Simulation summary

- GaCuMn (space group P6_3/mmc): rev-vdW-DF2+SOC (remark: other calculations of this phase find no net moment) total magnetic moment 2.77 μB/formula unit
- W2BaLi2O8 (space group P321): DFT-r2SCAN magnetic moment 0.00 μB per formula unit